1. indium selenobromide [R3m, No. 160]: r2SCAN+rVV10 volume of the conventional unit cell (hexagonal axes) 255.3 Å³, number of atoms in the cell 9, volume per atom 28.37 Å³
2. SnGe2Pb2 [Cm, No. 8]: DFT-r2SCAN volume of the conventional unit cell (Z = 4) 644.0 Å³, volume per atom 32.20 Å³
3. Hf2TaMn3 [P6_3/mmc, No. 194]: DFT-r2SCAN volume of the conventional unit cell (Z = 2) 199.9 Å³
4. V4GeSn3 [P2/m, No. 10]: DFT-PBEsol volume of the conventional unit cell 152.3 Å³, number of atoms in the cell 8
5. Mg2Zr3TaN6 [C2/m, No. 12]: DFT-r2SCAN volume of the conventional unit cell 268.6 Å³, number of formula units Z 2
6. CdCuO2 [P3m1, No. 156]: DFT (LDA) volume of the conventional unit cell 51.62 Å³, number of formula units Z 1
7. AgAlMn2O6 [P4/mmm, No. 123]: DFT-PBE volume of the conventional unit cell (10 atoms) 103.7 Å³, volume per atom 10.37 Å³
8. KNa2Cl3 [P-3m1, No. 164]: DFT-r2SCAN volume of the conventional unit cell (6 atoms) 149.0 Å³, volume per atom 24.84 Å³
9. Rb6Au4BrCl [I4/mmm]: mBEEF volume of the conventional unit cell 878.8 Å³, number of formula units Z 2
10. LuScV2O8 [I-4m2, No. 119]: DFT-HSE06 volume of the conventional unit cell (Z = 2) 293.8 Å³
11. LaNbO4 [P-4m2]: SevenNet-0+D3(BJ) (machine-learned potential) (remark: doubtful) volume of the conventional unit cell (6 atoms) 73.72 Å³
12. Mg4SnO5 [I4, No. 79]: DFT-PBEsol volume of the conventional unit cell 229.7 Å³, number of formula units Z 2
13. Co2CrCl6 [C2/m]: r2SCAN+U+rVV10 volume of the conventional unit cell 385.7 Å³, number of formula units Z 2
14. SmLa [R-3m, No. 166]: SevenNet-0 (machine-learned potential) volume of the conventional unit cell (hexagonal axes) 213.3 Å³, number of formula units Z 3
15. Mn4CoIr3 [I4/mmm, No. 139]: DFT-PBEsol volume of the conventional unit cell (Z = 2) 207.5 Å³, volume per atom 12.97 Å³
16. CaAuNiGe2 [I-4m2, No. 119]: DFT-HSE06 volume of the conventional unit cell (Z = 2) 185.2 Å³